Simulation summary

K₃V(O₂)₄ (I-42m)
functional: r2SCAN
volume of the unit cell (24 atoms): 341.0 Å³

BaEuSi₄ (Pnma)
functional: PBE+U
volume of the unit cell (Z = 4): 642.7 Å³

AgSn₂As₃ (Cc)
functional: r2SCAN+rVV10
volume of the unit cell (24 atoms): 658.3 Å³

CuInGeSe₄ (I-4)
functional: r2SCAN
volume of the unit cell (Z = 2): 360.4 Å³
volume per atom: 25.74 Å³

CaY2SnC (P4/mmm)
functional: PBEsol
volume of the unit cell: 115.1 Å³
number of formula units Z: 1

ordered In₀.₂₅Al₀.₇₅Sb (Amm2)
functional: vdW-DF-cx
volume of the unit cell: 492.7 Å³
number of atoms in the cell: 16
volume per atom: 30.80 Å³

MoCu₃ (P4/mmm)
functional: r2SCAN
volume of the unit cell (4 atoms): 50.05 Å³

B1 ZrC
functional: PBEsol
volume of the unit cell: 101.8 Å³
number of atoms in the cell: 8

ordered In₀.₅Ga₀.₅N (P3m1)
functional: PET-OMAD-S (machine-learned potential)
volume of the unit cell (4 atoms): 53.74 Å³

K₂TlCd₂F₇ (I4/mmm)
functional: r2SCAN
volume of the unit cell: 425.0 Å³
number of atoms in the cell: 24

NaFeAsO₄ (Pnma)
functional: PBE
remark: not the ground state
volume of the unit cell (Z = 4): 356.2 Å³

HoCuTeS (P3m1)
functional: r2SCAN+rVV10
volume of the unit cell: 95.32 Å³
number of formula units Z: 1